DFT results

Ni4 Si4 Y3 (space group Immm, no. 71) | r2SCAN | CIELAB lightness L* 74 | CIE a* 2 | CIELAB b* -2 | C* 3
Ga4 In1 Mg1 (space group F$\bar{4}$3m, no. 216) | r2SCAN | CIELAB lightness L* 96 | CIE a* 0.00 | CIELAB b* 0.00 | C* 0.00
Cu1 Hf2 P1 (space group P2$_{1}$/m, no. 11) | r2SCAN | CIELAB lightness L* 70 | CIE a* 1 | CIELAB b* -1 | C* 1
ScPd6Cu (space group Fm-3m) | r2SCAN | CIELAB lightness L* 80 | CIE a* -2 | CIELAB b* -5 | C* 6
Ni1 Sr4 (space group Pm$\bar{3}$m, no. 221) | r2SCAN | CIELAB lightness L* 84 | CIE a* -3 | CIELAB b* 8 | C* 9
Cu2 Ge1 Se2 Te1 (space group Imm2, no. 44) | r2SCAN | CIELAB lightness L* 63 | CIE a* -2 | CIELAB b* -2 | C* 2
S4 Ti5 (space group I4/m, no. 87) | r2SCAN | CIELAB lightness L* 76 | CIE a* -3 | CIELAB b* 4 | C* 5
KHg2 (space group Imma) | r2SCAN | CIELAB lightness L* 58 | CIE a* 10 | CIELAB b* -13 | C* 16
Ba1 Ga4 Ge3 (space group P4/mmm, no. 123) | r2SCAN | CIELAB lightness L* 83 | CIE a* 3 | CIELAB b* -1 | C* 3
Ca1 Cu3 Zn2 (space group Cmcm, no. 63) | r2SCAN | CIELAB lightness L* 88 | CIE a* 0.00 | CIELAB b* 5 | C* 5
Nb3 Rh1 Ta4 (space group P4/mmm, no. 123) | r2SCAN | CIELAB lightness L* 82 | CIE a* 2 | CIELAB b* 10 | C* 10
As1 Ni1 Pd1 (space group Pnma, no. 62) | r2SCAN | CIELAB lightness L* 82 | CIE a* -1 | CIELAB b* 6 | C* 6
Al9 Ca1 Fe1 (space group P6$_{3}$/mmc, no. 194) | r2SCAN | CIELAB lightness L* 84 | CIE a* 0.00 | CIELAB b* -3 | C* 3
La2MgRh2 (space group P4/mbm) | r2SCAN | CIELAB lightness L* 80 | CIE a* -1 | CIELAB b* 0.00 | C* 1
Ga5 La1 Rh2 (space group Immm, no. 71) | r2SCAN | CIELAB lightness L* 79 | CIE a* -1 | CIELAB b* 8 | C* 8
Au3 Ba2 In4 Mg1 (space group P$\bar{4}$m2, no. 115) | r2SCAN | CIELAB lightness L* 81 | CIE a* 3 | CIELAB b* 11 | C* 11
Al1 Ni1 Ta4 (space group P4/mcc, no. 124) | r2SCAN | CIELAB lightness L* 79 | CIE a* 2 | CIELAB b* 3 | C* 3
As2 Sc6 Si1 Te3 (space group C2/m, no. 12) | r2SCAN | CIELAB lightness L* 67 | CIE a* 2 | CIELAB b* 1 | C* 2
La2Ag2GeSi (space group P-6m2) | r2SCAN | CIELAB lightness L* 72 | CIE a* 4 | CIELAB b* 2 | C* 4
Au1 Cu2 Ni1 (space group I4/mmm, no. 139) | r2SCAN | CIELAB lightness L* 84 | CIE a* -1 | CIELAB b* 5 | C* 5
Al3 Ir2 Rh1 (space group P4/mmm, no. 123) | r2SCAN | CIELAB lightness L* 72 | CIE a* 2 | CIELAB b* 5 | C* 5
Al3 Au2 Hf3 Ni1 (space group P$\bar{6}$2m, no. 189) | r2SCAN | CIELAB lightness L* 78 | CIE a* -1 | CIELAB b* 3 | C* 3
Be13 Sr1 (space group Fm$\bar{3}$c, no. 226) | r2SCAN | CIELAB lightness L* 78 | CIE a* 0.00 | CIELAB b* 7 | C* 7
Ca1 Ga1 Mg1 Pt1 (space group Cmc2$_{1}$, no. 36) | r2SCAN | CIELAB lightness L* 78 | CIE a* 10 | CIELAB b* 9 | C* 13